First-principles data

Formula, Space group, Functional, Result
scandium indium chromium sulfide ScIn₂CrS₆, "R3, #146", r2SCAN, volume of the unit cell (hexagonal axes) 617.4 Å³; number of formula units Z 3
GdRhBi, F-43m, r2SCAN, volume of the unit cell (Z = 4) 296.6 Å³
Mg₃BN₃ (magnesium boron nitride), "P4/mmm, #123", vdW-DF3-opt1, volume of the unit cell (7 atoms) 74.55 Å³
Co2PtCu, Cm, MACE-MPA-0 (machine-learned potential), volume of the unit cell (Z = 2) 100.8 Å³
La₈FeCo₂ intermetallic, "C2/m, #12", r2SCAN, volume of the unit cell 695.9 Å³; number of atoms in the cell 22
corundum-type V2O3, R-3c, CHGNet 0.3.0 (machine-learned potential), volume of the unit cell (hexagonal axes) 322.5 Å³; number of atoms in the cell 30; volume per atom 10.75 Å³
RbSbSeS, "Cc, #9", r²SCAN+rVV10, volume of the unit cell (16 atoms) 536.6 Å³
lithium mercury iron fluoride LiHgFeF₆, "P3̄1c, #163", PBE+U, volume of the unit cell 237.4 Å³; number of formula units Z 2
FeSi-type AuBe, -, PET-OMat-S (machine-learned potential), volume of the unit cell 104.0 Å³; number of formula units Z 4; volume per atom 13.00 Å³
Ca(SCN)₂ (calcium thiocyanate), "P4̄m2, #115", r2SCAN, volume of the unit cell (Z = 1) 129.2 Å³
lanthanum gallium oxide LaGaO₂, "R3̄m, #166", r2SCAN, "volume of the unit cell (hexagonal axes, 24 atoms) 429.4 Å³"
lead zirconium hafnium oxide Pb₂ZrHfO₆, "P4mm, #99", PBE, volume of the unit cell (10 atoms) 147.4 Å³